First-principles data

Formula & Symmetry & Method & Clamped-ion permittivity ε∞ computed with the r2SCAN functional & experiment \\
\hline
CaGaO4B & Ccc2 & r²SCAN & 2.71 & - \\
Al3Ca3N5 & P-1 & r²SCAN & 4.80 & - \\
ScO2 & C2/m & r²SCAN & 4.47 & - \\
InSbS & C2/m & r²SCAN & 8.69 & - \\
GaBeAsTe & P3m1 & r²SCAN & 8.94 & - \\
Al2MgGeN4 & I-42m & r²SCAN & 4.48 & - \\
Pb2TeO5 & C2/c & r²SCAN & 5.37 & - \\
Sb2Si3O9 & P63/m & r²SCAN & 3.23 & - \\
AlN & Pbam & r²SCAN & 4.19 & AlN (P63mc): electronic permittivity = 4.6 \\
GaInAg2S4 & I-4 & r²SCAN & 6.35 & - \\
Ga2BaAs2 & P21/c & r²SCAN & 11.51 & - \\
BeZn3Te4 & P-43m & r²SCAN & 7.58 & - \\